Computed values

compound, space group, theory, remark, result
Se1 Te1 Zr1, P63mc, r2SCAN+rVV10, -, unit cell volume (6 atoms) 173.9 Å³
Ag1 Ca2 Cu1 Mn1 O2 S2, I-4m2, PET-OMat-S (machine-learned potential), -, unit-cell volume 288.5 Å³; number of formula units Z 2
Ge1 Si3, C2/m, r²SCAN, -, cell volume V 331.6 Å³; number of formula units Z 4
Mg2 O3 Zn1, Fddd, r2SCAN+rVV10, -, unit-cell volume 899.5 Å³; number of atoms in the cell 96; volume per atom 9.370 Å³
Hf3S5, P-1, r2SCAN+rVV10, -, unit cell volume (Z = 8) 1318 Å³
Bi2 La4 Sb2 Sc3 Zr1, C2, HSEsol, -, unit cell volume (24 atoms) 679.3 Å³
vanadium antimonate, Pmn21, r²SCAN, -, unit-cell volume (Z = 2) 199.8 Å³
Ca2 O6 Pt1 Zn1, P21/c, r²SCAN, -, cell volume V (20 atoms) 231.6 Å³
K1 O4 S1, P-1, MACE-MPA-0 (machine-learned potential), doubtful: it relaxed to a cell whose proportions differ from the given one's by over 8%, unit-cell volume 200.2 Å³; number of formula units Z 2
trinickel silicide, Pmmn, r²SCAN, -, unit cell volume 83.36 Å³; number of atoms in the cell 8
C1 Hf1 Ru3, R-3m, r²SCAN, -, conventional cell volume (hexagonal axes) 200.7 Å³; number of formula units Z 3; volume per atom 13.38 Å³
Al4 Ni1 Rh1 Ru2, R-3m, PET-OMat-S (machine-learned potential), -, unit cell volume (hexagonal axes) 315.0 Å³; number of atoms in the cell 24
Ca3 Li1 O6 Sb1, R-3c, r²SCAN, -, unit cell volume (hexagonal axes) 826.3 Å³; number of formula units Z 6
CsTl3In2Cl6, C2/m, r2SCAN+rVV10, -, volume of the conventional unit cell (Z = 2) 699.4 Å³; volume per atom 29.14 Å³
scandium monotelluride, P63/mmc, r²SCAN, -, volume of the conventional unit cell 203.2 Å³; number of atoms in the cell 8
As1 Si1 Ti6, Pm-3, PET-MAD-S 1.6 (machine-learned potential), -, volume of the unit cell (Z = 1) 123.6 Å³
YHfIr2Al, I-4m2, r2SCAN+rVV10, -, volume of the conventional unit cell (10 atoms) 195.0 Å³; volume per atom 19.50 Å³
B8 Cd1 Ta3, P6/mmm, PET-OMat-S (machine-learned potential), -, unit cell volume (12 atoms) 125.5 Å³
H4 Pd1 Rb2, P42/mnm, r²SCAN, -, unit cell volume 294.7 Å³; number of atoms in the cell 14
C1 Hf2 N2 Ti2, Imm2, PBEsol, -, volume of the conventional unit cell 170.0 Å³; number of atoms in the cell 14
Ga2 In1 P1 Sb2, Cm, PET-OMAD-S (machine-learned potential), -, cell volume 326.7 Å³; number of atoms in the cell 12
Al1 Ti2, P63/mmc, HSE06, -, volume of the conventional unit cell 97.93 Å³; number of formula units Z 2; volume per atom 16.32 Å³
B19 TiPt, Pmma, r²SCAN, -, volume of the conventional unit cell 61.80 Å³; number of atoms in the cell 4
Sr, Im-3m, PET-OMat-S (machine-learned potential), -, unit cell volume 107.6 Å³; number of atoms in the cell 2